Simulation summary

With GGA-PBEsol, we obtain for Cs2ScI5 (P4/mmm) a volume of the conventional unit cell of 381.8 Å³, a number of atoms in the cell of 8 and a volume per atom of 47.73 Å³. With r²SCAN, we obtain for HfTiPd (P4/nmm, No. 129) a volume of the conventional unit cell of 105.6 Å³ and a number of atoms in the cell of 6. With GGA-PBEsol, we obtain for AgAlS2 (R-3m, No. 166) a volume of the conventional unit cell (hexagonal axes, Z = 3) of 230.9 Å³. Calculations on SrNi2Si (R-3m) with GGA-PBEsol yield a volume of the conventional unit cell (hexagonal axes) of 215.0 Å³, a number of formula units Z of 3 and a volume per atom of 17.91 Å³. Calculations on Li2Ca4Si2O (I4/mmm, No. 139) with r²SCAN yield a volume of the conventional unit cell of 348.5 Å³ and a number of formula units Z of 2. With r²SCAN, we obtain for MgGa2HfO6 (R3) a volume of the conventional unit cell (hexagonal axes, 30 atoms) of 314.4 Å³. With r²SCAN, we obtain for K3MnSbCO3 (P21, No. 4) a volume of the conventional unit cell (Z = 2) of 390.2 Å³. Calculations on Ba2Sr2ZnCd (Amm2) with r2SCAN+SOC yield a volume of the conventional unit cell of 506.1 Å³, a number of formula units Z of 2 and a volume per atom of 42.17 Å³. Calculations on TmAu2 (I4/mmm, No. 139) with B3LYP yield a volume of the conventional unit cell of 127.1 Å³ and a number of formula units Z of 2. With MACE-MPA-0 (machine-learned potential), we obtain for FeCoMn2 (F-43m, No. 216) a volume of the conventional unit cell (16 atoms) of 177.9 Å³ and a volume per atom of 11.12 Å³. Calculations on SrLi4Ge3 (P4/mmm, No. 123) with r²SCAN yield a volume of the conventional unit cell (Z = 1) of 166.9 Å³ and a volume per atom of 20.87 Å³. Calculations on ordered Cd0.8Zn0.2S0.2Te0.2Se0.6 (C2, No. 5) with r²SCAN yield a volume of the conventional unit cell of 1122 Å³ and a number of atoms in the cell of 40.